arsenopyrite-type OsAsS was studied in r2SCAN meta-GGA, where its formation energy relative to the convex hull equals 0.0 meV atom⁻¹, its cohesive energy equals 5.09 eV atom⁻¹, its crystallographic density Dx equals 10.03 g/cm3 and its formation energy with SOC equals -0.424 eV atom⁻¹. Experiment gives it a density of 10.03 g/cm³ (arsenopyrite type, 298 K, X-ray density).
A (101) slab of low-temperature Ni₃Sn₂ (outermost layer Sn, subsurface 2 Ni) was studied in r2SCAN meta-GGA, where its E_vac − EF equals 4.65 eV.
TiWMn (space group Cmcm) was studied in r2SCAN meta-GGA, where its avg. Bader charge (Ti) equals 1.25 e, its avg. Bader charge (W) equals -0.70 e and its avg. Bader charge (Mn) equals -0.55 e.
Within r2SCAN meta-GGA, Mg6ZnSn (space group P4/mmm) is found to have a main component Vzz of the EFG tensor at Zn of -0.82 ×10²¹ V/m², a quadrupole asymmetry parameter for zinc of 0.00, an absolute value of the nuclear quadrupole coupling constant of zinc of 2.43 MHz, a highest ν_NQR(Zn) of 0.729 MHz, a main component Vzz of the EFG tensor at Sn of 5.46 ×10²¹ V/m² and a quadrupole asymmetry parameter for tin of 0.00.
Within r2SCAN meta-GGA, the Mg-Pt compound Mg₃Pt₂ (space group C2/m, no. 12) is found to have a ⟨V_Bader⟩(Mg) of 5.6 Å^3 and a ⟨V_Bader⟩(Pt) of 32.1 Å^3.
Li4TbDy3Te8 (space group R-3m) was studied in r2SCAN+rVV10 (remark: 4f levels left out), where its theoretical Eg^SOC equals 0.91 eV.
the Ag-Au compound Ag₃Au₈ (space group C2/m, no. 12) was studied in RPBE (remark: +1.42 eV on another face), where its RPBE adsorption energy of O relative to that of OH equals 1.17 eV.
the Al-Ni compound AlNi (space group R-3m, no. 166) was studied in CHGNet 0.3.0 (machine-learned potential), where its lowest q = 0 optical phonon frequency ν_opt (minus sign if imaginary) equals 122.9 cm⁻¹.
P-3m1 La2O3(0001) on I41/a SrMoO4(112) was studied in r2SCAN+rVV10 with HSE06 band edges, where its valence band offset (La₂O₃ relative to SrMoO₄) equals 1.53 eV and its conduction band offset (La₂O₃ relative to SrMoO₄) equals 1.62 eV.
Within HSE06+D3(BJ), C₇H₁₁NO₄ (space group P2₁, no. 4) (at 1 GPa) is found to have a theoretical VBM–CBM gap of 6.36 eV.
SrAgCu2F8 (space group I-4) was studied in r2SCAN+U, where its magnetic moment equals 0.08 μB per atom.
Within r2SCAN+U, lanthanum chromium tungsten oxide (LaCrWO₆) (space group P-31c, no. 163) is found to have an average spin moment ms per Cr site including the moments it induces of 3 μB.
Within r2SCAN meta-GGA, magnesium cobalt hydride (Mg₂CoH₅) (space group P4/nmm, no. 129) is found to have a modulus of rigidity (G) of 60.3 GPa, an E of 143 GPa, a Poisson's ratio (μ) of 0.19, a crystallographic density Dx of 2.93 g/cm3, a modulus of hydrostatic compression of 76.5 GPa and a universal anisotropic index of 0.03. Experiment gives Mg2CoH5 (P4/nmm) a density of 2.882 g/cm³.
the Rh-Pt-Zn compound RhPt₂Zn₃ (space group P4/mmm, no. 123) was studied in r2SCAN meta-GGA, where its Re εr at 633 nm wavelength equals -4.9 and its imaginary part of the dielectric function at 633 nm equals 20.
Within r2SCAN+rVV10, sodium thallium chloride (NaTl₃Cl₆) (space group P2₁/c, no. 14) is found to have an energy separation between the two highest valence bands of 0.00 eV.
Within r2SCAN meta-GGA, the Mg-Zn-Ga compound Mg₃ZnGa (space group P1, no. 1) is found to have a Drude plasma energy ħΩ_p of 5.36 eV, a √⟨v_F²⟩ of 7.98 ×10⁵ m/s, a ρλ of 14.7 ×10⁻¹⁶ Ω m², a ħω_p,min of 4.35 eV, a largest principal value of ωp of 6.30 eV and a resistivity scaling figure of merit ρλ for the best axis of 11.6 ×10⁻¹⁶ Ω m².